DFT results

r2SCAN+U run on rhombohedral AlBi2FeO6 (R3) finished: formation energy from the elements = -1.9 eV per atom
PET-OMat-S (machine-learned potential) run on trigonal Bi2CsRbZn2 (P-3m1) finished: formation energy from the elements = -0.3 eV per atom
BEEF-vdW run on thiospinel Cr2S4Zn finished: formation energy from the elements = -0.8 eV per atom
DFT-HSE06 run on Sr2CaGaN3 (P4/mmm) (remark: doubtful: it includes the strain energy of another functional's geometry) finished: formation energy from the elements = -0.6 eV per atom
DFT-r2SCAN run on CuNiSnS4 (Imma) finished: formation energy from the elements = -0.5 eV per atom
LAK run on antifluorite Li2Se finished: formation energy from the elements = -1.4 eV per atom; vs measured: formation enthalpy -419.2 kJ/mol (298.15 K)
DFT-r2SCAN run on trigonal Co9Lu6MnSi2 (P-3m1) finished: formation energy from the elements = -0.3 eV per atom